Simulation summary

[hybrid DFT (HSE06)] tetragonal Rb2AgPdCl5 in P4/mmm: cell volume (9 atoms) = 268.5 Å³, volume per atom = 29.83 Å³
[vdW-DF2] cubic Cs2NaFeBr6 in Fm-3m (remark: not the ground state): cell volume = 1393 Å³, number of atoms in the cell = 40
[DFT-LDA] zinc blende aluminum nitride: cell volume (8 atoms) = 81.88 Å³
[DFT (r2SCAN)] monoclinic Na2CdSe2 in Cc: cell volume = 523.0 Å³, number of atoms in the cell = 20, volume per atom = 26.15 Å³